DFT results

compound  space group  system  functional  median phonon MFP for thermal transport [nm]  median heat-carrier speed [km s⁻¹]  median phonon lifetime (heat-carrying modes) [ps]
Cd4Be3Si3O12S  No. 218  at 600 K  r²SCAN  68  2.6  17